crystal; symmetry; case; method; remark; result
Ta4ZnS8; P63/mmc; -; r2SCAN meta-GGA; -; V/N 18.5 A^3/atom
Fe6Sr4O13; Iba2; -; r2SCAN+U; -; "minimum Fe–O interatomic distance 1.84 Å; minimum Sr–O interatomic distance 2.48 Å"
Ga2SnSi3O11; P1; -; rev-vdW-DF2; -; E_f -2.33 eV per atom
B4 magnesium sulfide; -; initially wurtzite; r2SCAN meta-GGA; -; elastic Debye temperature θ_D 378.1 K
Ca0.267Mg0.733CN2; R-3m; randomly substituted solid solution; r2SCAN meta-GGA; -; "average Mg–N bond length 2.22 Å; average Ca–N bond length 2.40 Å"
Ca3Ge2P4; P21/c; -; r2SCAN meta-GGA; -; "elastic stiffness constant C44 50.2 GPa; elastic stiffness constant C55 48.8 GPa; elastic stiffness constant C66 40.1 GPa; elastic stiffness constant C15 -9.7 GPa; elastic stiffness constant C25 8.5 GPa; elastic stiffness constant C35 -1.6 GPa"
La2NI2Br; C2/m; -; r2SCAN+rVV10; -; "mean La Bader volume 21.9 Å^3; mean N Bader volume 19.2 Å^3; mean I Bader volume 45.1 Å^3; mean Br Bader volume 34.7 Å^3"
Pt8PdY3; R3m; -; r2SCAN meta-GGA; -; "CIE L* 81; CIELAB a* (+ red, − green) -1; b* 0.00; CIELAB chroma C* 1"
Os8Ta21C18; P-3; -; r2SCAN meta-GGA; the magnetic order is undecided; net magnetic moment μ 0.01 μB/atom
Sc3YS6; P21/m; mobile electrons; r2SCAN+SOC; The undoped crystal's own electrons and holes change the coefficient by 10 μV/K or more up to 10¹⁸ per cm³ at 900 K, and the second set's often at heavier doping and lower temperature too. Those values hang on the gap, and on giving electrons and holes the same relaxation time. r2SCAN usually makes a gap too narrow. HSE06 gives these bands a gap of 1.55 eV; "absolute Seebeck coefficient S(T = 600 K) at doping level N = 1e+18 cm⁻³ -578 uV/K; absolute Seebeck coefficient S(T = 600 K) at doping level N = 1e+19 cm⁻³ -380 uV/K; absolute Seebeck coefficient S(T = 600 K) at doping level N = 1e+20 cm⁻³ -189 uV/K; absolute Seebeck coefficient S(T = 600 K) at doping level N = 1e+21 cm⁻³ -41 uV/K"
RuTiO4; I41md; -; r2SCAN meta-GGA; -; "density 5.59 g/cm3; E_hull (compound itself excluded from the hull) 44 meV/atom; cohesive energy 5.94 eV per atom; D(E_F) 0.08 per eV per atom"
GaAu4Ag2; Cmmm; -; r2SCAN meta-GGA; -; "CIE L* 85; CIELAB a* (+ red, − green) -2; b* 4; CIELAB chroma C* 5"
Al2AgPd9; P4/mmm; -; r2SCAN meta-GGA; -; ρλ figure of merit along the worst transport axis 12.9 ×10⁻¹⁶ Ω m²
MgSc2ON2; P21/m; (101) surface; r2SCAN meta-GGA; -; VBM depth below vacuum 4.01 eV
Fr5ClF4; C2/m; -; r2SCAN meta-GGA; -; r2SCAN band gap before spin-orbit correction 5.14 eV
PdBa2Sb2; C2/m; -; r2SCAN+rVV10; -; "n(Sb 5p) per atom summed over filled states 4.3; band center ε_5p − E_F of occupied Sb states -1.74 eV"
Ra2SrUO6; P21/c; -; r2SCAN meta-GGA; -; "electric field gradient (EFG) V_zz at uranium nuclei -7.04 ×10²¹ V/m²; EFG asymmetry parameter η at the U site 0.92"
Ga3FeLa4O12; P-1; at a temperature of 600 K; r2SCAN+U; -; "phonon frequency at which cumulative κ_lat reaches 50% of the total 58 cm^-1; phonon frequency at which cumulative κ_lat reaches 90% of the total 327 cm^-1"
MnPbNa2Cl6; R3; neutral Cl_i, 30-atom supercell, referenced to the pure elements; r2SCAN+rVV10; -; defect formation energy 0.26 eV
Ba2CaWO6 (barium calcium tungstate); I4/m; V_Ca, at the chemical potential limit most favorable to the defect; r2SCAN with HSE06 band edges; -; formation energy with the Fermi level at midgap 1.09 eV
baddeleyite (zirconia); -; C_O-H_i associate; HSE06 hybrid DFT; C_O–H_i(+5) may not be converged; total magnetic moment in charge state +5 0 μ_B
Sc4Ba3O9; R-3; p-type conduction; r2SCAN+SOC; -; "absolute Seebeck coefficient S(T = 300 K) at doping level N = 1e+18 cm⁻³ 581 uV/K; absolute Seebeck coefficient S(T = 300 K) at doping level N = 1e+19 cm⁻³ 385 uV/K; absolute Seebeck coefficient S(T = 300 K) at doping level N = 1e+20 cm⁻³ 208 uV/K; absolute Seebeck coefficient S(T = 300 K) at doping level N = 1e+21 cm⁻³ 116 uV/K"
SnNbFe2; Fm-3m; -; r2SCAN meta-GGA; metallic, and in good metals electrons carry most of the heat; "K/G 1.80; v_l 5.42 km/s; transverse acoustic velocity 3.06 km/s; average speed of sound 3.41 km/s; T_Debye 412 K; κ_min 1.1 W/(m K)"
kukharenkoite-(La) (Ba2LaC3O9F); -; at a temperature of 300 K; r2SCAN meta-GGA; -; phonon frequency at which cumulative κ_lat reaches 50% of the total 50 cm^-1
Ca4OCl6; P63mc; -; r2SCAN shifted to the HSE06 gap; -; "real part of the refractive index at 589 nm with the electric field perpendicular to c 1.80; index of refraction along c at a wavelength of 589 nm 1.81"
Cr3Rh; Pm-3n; (111) surface, ending in 3 Cr over Rh; r2SCAN meta-GGA; -; work function Φ 3.97 eV
ScYRb2S4; P2/m; -; r2SCAN meta-GGA; -; V/N 25.9 A^3/atom
CuCoHf2Ge2; P3m1; -; r2SCAN meta-GGA; -; "CIE L* 76; CIELAB a* (+ red, − green) 0.00; b* 0.00; CIELAB chroma C* 1"
La3InSe6; Cmc21; -; r2SCAN+rVV10; -; "Bader partial charge averaged over La sites 1.87 e; Bader partial charge averaged over In sites 1.13 e; Bader partial charge averaged over Se sites -1.12 e"
HfW2 on ZnO(000-1); -; -; r2SCAN with HSE06 band edges; this method failed its lab check; "n-SBH -0.03 eV; p-SBH 2.53 eV"
MgCaBaSe3; Cmcm; -; r2SCAN+rVV10; elastically unstable; "elastic stiffness constant C11 85.1 GPa; elastic stiffness constant C12 29.6 GPa; elastic stiffness constant C13 20.9 GPa; elastic stiffness constant C22 65.7 GPa; elastic stiffness constant C23 14.3 GPa; elastic stiffness constant C33 59.8 GPa"
Be2Ir; Cmcm; -; r2SCAN meta-GGA; -; "n(Ir 5d) per atom summed over filled states 8.0; band center ε_5d − E_F of occupied Ir states -3.28 eV"